According to r2SCAN, VNaIO6 (space group P312) has an effective mass of electrons of 7.80 m_0.

At the PET-MAD-S 1.6 (machine-learned potential) level, K3H2F (space group P-3m1) shows an E_f of -1.18 eV atom⁻¹.